Calculated properties

Mg4Zn3O7 (R-3m), at 4 GPa | DFT-r2SCAN | relative volume change: -2.109 %
Mg3ZnO4 (P-6m2), at 1.5 GPa | DFT-r2SCAN | relative volume change: -1.004 %
Bi1 La4 S7 (No. 115), external pressure of 3 GPa | DFT-r2SCAN | relative volume change: -3.789 %
epsilon-InSe, external pressure of 2 GPa | r2SCAN+D3(BJ) | relative volume change: -5.999 %